{"compound": "Ni4Ag", "space_group": "C2/m", "method": "r2SCAN meta-GGA", "remark": "another spin order may be lower", "magnetic moment per formula unit [μB]": 2.87}
{"compound": "Cs2WO4", "space_group": "C2/m", "method": "HSE06 hybrid DFT", "magnetic moment per formula unit [μB]": 0.00}
{"compound": "MnPd2Ga", "space_group": "Fm-3m", "method": "GGA-PBEsol", "remark": "another spin order may be lower", "magnetic moment per formula unit [μB]": 4.03}
{"compound": "tetragonal SrZrO3", "method": "r2SCAN meta-GGA", "magnetic moment per formula unit [μB]": 0.00}